Simulation summary

## Cu$_2$Be$_3$O$_5$ in I-4m2
r2SCAN+U results
conventional cell volume: 166.4 Å³
number of atoms in the cell: 20

## SiSn in Cm
r2SCAN+SOC results
unit cell volume: 322.4 Å³
number of atoms in the cell: 12

## ScGeTe3 in R-3
r2SCAN results
volume of the conventional unit cell (hexagonal axes): 977.4 Å³
number of atoms in the cell: 30
volume per atom: 32.58 Å³

## SrYZn$_2$Ga$_2$ in P-3m1
HISS results
unit-cell volume (6 atoms): 135.7 Å³
volume per atom: 22.62 Å³

## MgS2 in R-3m
LDA results
unit cell volume (hexagonal axes): 181.0 Å³
number of atoms in the cell: 9
volume per atom: 20.11 Å³

## Cr2SiMoC4 in P3m1
PET-OMat-S (machine-learned potential) results
unit cell volume: 90.51 Å³
number of atoms in the cell: 8
volume per atom: 11.31 Å³

## SrGaSb in P3m1
PET-OMAD-S (machine-learned potential) results
volume of the unit cell (Z = 1): 85.33 Å³

## La6Cu2SiGeSe14 in P3
PBEsol results
unit cell volume: 592.4 Å³
number of atoms in the cell: 24

## Y$_4$CPb$_2$ in I4/mmm
SevenNet-l3i5 (machine-learned potential) results
unit cell volume: 373.6 Å³
number of atoms in the cell: 14
volume per atom: 26.69 Å³

## Sc6S in P-31m
PBEsol results
unit-cell volume: 159.5 Å³
number of atoms in the cell: 7

## SnSiC$_2$ in P-6m2
rev-vdW-DF2 results
cell volume V: 68.17 Å³
number of formula units Z: 1
volume per atom: 17.04 Å³

## HfTi$_3$Ge$_2$ in P-3m1
PBEsol results
unit cell volume (12 atoms): 194.3 Å³